Computed values

With GGA-PBEsol, we obtain for tetragonal PdTl2Br4Cl2 in I4/mmm, tetragonal a unit-cell volume (Z = 2) of 492.2 Å³.